r2SCAN+U gives tetragonal Ni4O5 (space group I4/m) a largest atomic moment of 1.42 μB, a magnetisation of 0.00 T, a size of the spin polarisation at Fermi level of 0.0 % and a lead of parallel spins over the best other order of -9 meV per magnetic atom.
r2SCAN predicts that NiSb2 (space group Pnnm) has a computed band gap of 0.00 eV.
PBE+U linear response gives rhombohedral CuCrF6 (space group R-3) (transition: Curie) a Curie-Weiss temperature by linear response of -424 K, a magnon bandwidth by linear response of 194 meV and a spin-wave stiffness by linear response of 1330 meV Å².
r2SCAN predicts that NbAl (space group P-3m1) has a density of states within about 0.2 eV of the Fermi level of 0.647 states/eV per atom and a mean Fermi velocity of 4.210 10⁵ m/s.
r2SCAN+rVV10 predicts that monoclinic Tl2Hg2CdTe4 (space group C2/c) has a shear modulus of 12.5 GPa and a Young's modulus of 32 GPa.
r2SCAN+rVV10 gives rhombohedral Rb2LaS2 (space group R-3m) a density of 3.21 g/cm³, an energy above competing phases of 33 meV/atom, a cohesive energy of 4.13 eV/atom and a states at Fermi level of 0.45 per eV per atom.
VASP (PBE+U) predicts that Sr in 10 nm of Ga20In16N36 has a level above the valence edge of 0.7507 eV, a log10 of the SRH lifetime of -7.25 s and an internal quantum efficiency at 1000 A/cm² of 45.4 %.
r2SCAN+rVV10 predicts that monoclinic OsOBr (space group P2/c) (without spin polarization) has a volume of 17.8 Å³ per atom.